First-principles data

| formula | space group | system | measured | functional | remark | result |
|---|---|---|---|---|---|---|
| orthorhombic perovskite CaVO3 | - | - | - | r2SCAN+U | - | average QTAIM charge of Ca 1.61 e; average QTAIM charge of V 2.21 e; average QTAIM charge of O -1.27 e |
| Ba6SbPo2I3 | C2/m | - | - | r2SCAN+rVV10 | - | Ba 5p PDOS per atom integrated over occupied states 6.0; Ba 5p-band center vs. EF (occupied states) -15.05 eV; Sb 5s PDOS per atom integrated over occupied states 1.8; Sb 5s-band center vs. EF (occupied states) -8.97 eV; Sb 5p PDOS per atom integrated over occupied states 5.0; Sb 5p-band center vs. EF (occupied states) -2.14 eV |
| MgZrAu6 | C2/m | Ti atom occupying a Zr lattice site, sublattice concentration 1/4 | - | r2SCAN+SOC | - | density of electronic states g(E) within roughly 0.4 eV on either side of the Fermi level 0.372 states/eV per atom |
| Tl2Mn(SeO4)2·6H2O | P21/c | - | density = 3.833 g/cm³ (single crystal, 293 K) | r2SCAN+U | - | shear elastic modulus 8.0 GPa; Young's modulus (Y) 21.7 GPa; ν 0.35; calculated density 3.91 g/cm³; bulk modulus −V(∂P/∂V) 23.8 GPa; elastic anisotropy (universal index) 0.91 |
| I-42d CuBSe2(101) on Ia-3 La2O3(110) | - | - | - | r2SCAN+rVV10 with HSE06 band edges | - | VBO (CuBSe2 − La2O3) 1.28 eV; CBO (CuBSe2 − La2O3) -1.28 eV |
| TaNi2 | Cmmm | - | - | r2SCAN+rVV10 | - | density of electronic states g(E) within roughly 0.4 eV on either side of the Fermi level 1.082 states/eV per atom |
| Rb2ZrSi2O7 | P21/m | - | Rb2ZrSi2O7 (phase not stated): density = 3.84 g/cm³ | r²SCAN | - | energy above hull (E_hull) 0.0 meV per atom; atomization energy per atom 6.08 eV per atom; calculated density 4.05 g/cm³ |
| In2WO6 | P2/c | - | - | r²SCAN | - | shortest W–O bond length 1.80 Å; shortest In–O bond length 2.09 Å |
| InGeAsS | P3m1 | - | - | r2SCAN+rVV10 | - | maximum phonon frequency 323 1/cm; highest long-wavelength LO phonon frequency ωLO 301 1/cm; arithmetic mean of the phonon frequencies 179 1/cm; TD derived from the average phonon frequency 343 K; largest gap in the vibrational density of states (VDOS) 63 1/cm; phonon zero-point energy EZP 33.2 meV per atom |
| In4AlN5 | Imm2 | - | - | HSE | doubtful: it includes the strain energy of another functional's geometry | ΔEf -0.19 eV per atom |
| KMgNpCl6 | P-31c | - | - | r2SCAN+U | - | average QTAIM charge of K 0.89 e; average QTAIM charge of Mg 1.75 e; average QTAIM charge of Np 2.12 e; average QTAIM charge of Cl -0.79 e |
| Hf6CO | P-31c | O 1s core level, reference: IrO2, in space group 136 | - | r²SCAN | - | core-electron binding energy (CEBE) measured from the Fermi level 531.78 eV; shift in binding energy 1.78 eV; core-level binding energy shift due to initial-state effects 1.20 eV; final-state relaxation component of ΔBE 0.58 eV |
| Zn3Al5 | P4/mmm | - | - | r²SCAN | - | bandwidth of hyperbolic dispersion 0.00 eV; average imaginary part of the interband relative permittivity (800–2500 nm) 65 |
| Co2Ni13 | P-1 | - | - | r2SCAN+DMFT at 600 K with a fixed double counting, paramagnetic | - | calculated paramagnetic-phase band gap from dynamical mean-field theory 0.0 eV; largest single-axis instantaneous local moment from dynamical mean-field theory 1.64 μ_B; largest long-lived local moment along one axis in paramagnetic DMFT 0.97 μ_B |
| SrMgNiF6 | P-31c | - | - | r2SCAN+U | - | r.m.s. amplitude of thermal vibration of F along the c-axis at T = 298 K 0.126 Å; u_rms of F perpendicular to c at 298 K 0.115 Å |
| Sc2Zn15Ga2 | R-3m | - | - | r²SCAN | - | elastic constant C11 161 GPa; elastic constant C12 57.5 GPa; elastic constant C13 55.7 GPa; elastic constant C33 194 GPa; elastic constant C44 65.0 GPa; elastic constant C14 1.2 GPa |
| LaPdCuAu | R3m | - | - | r²SCAN | - | R(450 nm) 48 %; R(550 nm) 53 %; R(633 nm) 57 %; R(650 nm) 57 % |
| barium tetrafluoridobromate(III) (BaBr2F8) | I-4 | neutral missing F atom (site 3 of 4), supercell size: 44 atoms | - | r²SCAN | - | cell spin magnetic moment 1 μ_B; maximum atom-resolved spin moment 0.322 μ_B |
| V3SiC | Pnma | - | - | r²SCAN | - | lightness (L*) 78; a* coordinate in CIELAB color space 0.00; color parameter b* 4; C* 4 |
| MgTi3N | Pm-3m | - | - | r²SCAN | - | Ti 3d partial density of states at the Fermi level per eV per Ti atom 0.90; N 2p partial density of states at the Fermi level per eV per N atom 0.042 |
| Na2NiCl2F2 | C2/m | - | - | r2SCAN+U | - | mean Bader atomic volume of sodium 9.0 Å^3; mean Bader atomic volume of nickel 9.7 Å^3; mean Bader atomic volume of chlorine 29.9 Å^3; mean Bader atomic volume of fluorine 15.1 Å^3 |
| CaMgAg5 | I-4m2 | - | - | r²SCAN | - | bulk modulus K 72 GPa |
| W3Mo | Cmcm | - | - | r²SCAN | metallic, and in good metals electrons carry most of the heat | electronic heat conductivity λe at room temperature by the Wiedemann–Franz–Lorenz law 130 W/m-K; Pugh's ductility index (B/G) 2.03; longitudinal wave velocity 5.49 km/s; transverse elastic wave velocity vt 3.00 km/s; average sound speed v_avg 3.34 km/s; Debye temperature θD 396 K; minimum phonon thermal conductivity 1.0 W/m-K |
| C15b ZrCu5 | - | - | - | r²SCAN | - | closest Cu–Cu contact distance 2.40 Å; shortest Zr–Cu bond length 2.83 Å |